Simulation summary

We ran r2SCAN+U on KMn3O6 (Cmcm) and found that its unit cell volume (Z = 4) is 566.4 Å³.

We ran r2SCAN+SOC on tetragonal molybdenum monoboride and found that its volume of the conventional unit cell (16 atoms) is 164.7 Å³ and its volume per atom is 10.29 Å³.

We ran r2SCAN on CsCl-type MgDy and found that its unit cell volume (Z = 1) is 57.45 Å³.

When LuTiN2 (R-3m) is calculated with r2SCAN, the unit-cell volume (hexagonal axes) is 134.5 Å³, the number of atoms in the cell is 12 and the volume per atom is 11.21 Å³.

When KLiSnAs2 (I-4m2) is calculated with HSEsol, the unit cell volume is 248.9 Å³ and the number of formula units Z is 2.

When Cs6AlSb3 (P21/m) is calculated with r2SCAN+rVV10, the unit cell volume is 870.4 Å³, the number of atoms in the cell is 20 and the volume per atom is 43.52 Å³.

We ran PBEsol on Sr2CoTeO6 (I4/m) and found that its cell volume V is 247.7 Å³, its number of atoms in the cell is 20 and its volume per atom is 12.38 Å³.

When TaNb2HfC4 (P3m1) is calculated with BEEF-vdW, the unit cell volume (Z = 1) is 109.9 Å³ and the volume per atom is 13.74 Å³.